C21H18Si in P-1 by hybrid DFT (HSE06) => calculated least direct gap 4.98 eV, calculated band gap with spin-orbit coupling 4.98 eV
AlRhSrSi2 in No. 119 by DFT (r2SCAN) => reflectance (450 nm) 50 %, reflectance (550 nm) 47 %, reflectance (633 nm) 48 %, reflectance (650 nm) 48 %
Tl2MoSe4 in Pma2 by DFT (r2SCAN) => density 7.52 g/cm³, energy above competing phases 60 meV/atom, cohesive energy 3.32 eV/atom, states at Fermi level 0.29 per eV per atom
InCuAu2 in No. 59 by DFT (r2SCAN) => calculated band gap 0.00 eV
ordered Mg0.5Zn0.5SnAs2 in No. 82, C_As defect, in the growth that favours it most by r2SCAN+rVV10 with HSE06 band edges => formation energy with Fermi level at valence band top (charge 0) 3.18 eV, formation energy with Fermi level at valence band top (charge -1) 3.20 eV
OsK2Br6 in No. 12 by HSE12 => calculated band gap 1.81 eV
YMnZn11 in C2/m by DFT (r2SCAN) => volume 15.2 Å³ per atom
AgAsSeO6 in P312, at 600 K by DFT (r2SCAN) => frequency below which heat is carried in 100 nm grains (50%) 195 cm-1, frequency below which heat is carried in 100 nm grains (90%) 435 cm-1
La2Bi2O7 in Fd-3m by DFT (r2SCAN) => interband ε2 (3 eV) 1.8, interband ε2 (5 eV) 1.3
In2Te2Se in No. 9, V_Te defect, site 4a at 0.15 0.28 0.9 by r2SCAN+rVV10 with HSE06 band edges (remark: further charges may be stable) => unpaired electrons (charge +2) 0.00, unpaired electrons (charge 0) 0.00, unpaired electrons (charge -1) 1, unpaired electrons (charge -2) 0.00
AlAg4La in No. 65 by DFT (r2SCAN) => volume 20.6 Å³ per atom
Rh2NbW5 in No. 115 by DFT-PBEsol => lowest optical phonon at the zone centre (negative if imaginary) 72.86 cm⁻¹